Simulation summary

[DFT (r2SCAN)] TlAgZnF6 (space group P-31c, #163): m_n* parallel to the (001) plane = 0.55 m_0, c-axis electron effective mass = 0.65 m_0
[DFT (r2SCAN)] Li2ZrSe2S (space group Immm): effective mass of electrons along the crystallographic b axis = 0.27 m_0, electron effective mass along the a axis = 0.46 m_0, c-axis electron effective mass = 3.7 m_0
[DFT (r2SCAN)] MgInGaF6 (space group P312, #149): m_n* parallel to the (001) plane = 0.77 m_0, c-axis electron effective mass = 0.89 m_0
[r²SCAN+rVV10] YInI4 (space group C2/m, #12): effective mass of electrons along the crystallographic b axis = 0.35 m_0, electron effective mass along the a axis = 1.5 m_0
[r²SCAN+U] Sr2NiF8 (space group C2/m): effective mass of electrons along the crystallographic b axis = 2.8 m_0, electron effective mass along an axis tilted 25 degrees from [101] = 22 m_0
[DFT (r2SCAN)] Rb3Tb2YO6 (space group C2/m, #12): electron effective mass along the a axis = 0.57 m_0, effective mass of electrons along the crystallographic b axis = 0.57 m_0, effective mass of electrons along the ab-plane normal = 0.64 m_0
[r²SCAN+rVV10] RbVOCl4 (space group C2, #5): electron mass 2° off the c-axis = 2.0 m_0, effective mass of electrons along the crystallographic b axis = 16 m_0
[r²SCAN+rVV10] C14H8N2O4 (space group Pc, #7): effective mass of electrons along the crystallographic b axis = 4.4 m_0
[r²SCAN+U] Ni(NO3)2 (space group Pmn21, #31): c-axis electron effective mass = 9.3 m_0, effective mass of electrons along the crystallographic b axis = 22 m_0, electron effective mass along the a axis = 32 m_0
[r²SCAN+rVV10] Rb3K3CaBr8 (space group R-3m, #166): m_n* parallel to the (001) plane = 0.42 m_0, c-axis electron effective mass = 0.41 m_0
[r²SCAN+rVV10] C13H9AlBCl6N (space group P-1, #2): electron effective mass along an axis tilted 25 degrees from [11−1] = 2.6 m_0, electron effective mass along an axis tilted 14 degrees from [011] = 3.9 m_0, m_e* at 6° from the (100) plane normal = 18 m_0
[r²SCAN+rVV10] Ba2SeS6 (space group P-1, #2): electron effective mass along an axis tilted 12 degrees from [101] = 0.53 m_0, electron effective mass along an axis tilted 12 degrees from [1−10] = 2.3 m_0, electron effective mass along an axis tilted 3 degrees from [11−1] = 3.5 m_0
[DFT (r2SCAN)] Cs2NaZrOF5 (space group I4mm, #107): m_n* parallel to the (001) plane = 8.6 m_0, c-axis electron effective mass = 18 m_0
[r²SCAN+rVV10] Cs4KCuSb2 (space group R-3m, #166): m_n* parallel to the (001) plane = 0.26 m_0, c-axis electron effective mass = 0.23 m_0
[r²SCAN+rVV10] TcF6 (space group Pnma, #62): effective mass of electrons along the crystallographic b axis = 7.9 m_0, electron effective mass along the a axis = 10 m_0, c-axis electron effective mass = 10 m_0
[r²SCAN+rVV10] C4H16CoN11O3 (space group C2/c, #15): electron effective mass along an axis tilted 8 degrees from [101] = 11 m_0, electron effective mass along an axis tilted 14 degrees from [10−1] = 41 m_0, effective mass of electrons along the crystallographic b axis = 47 m_0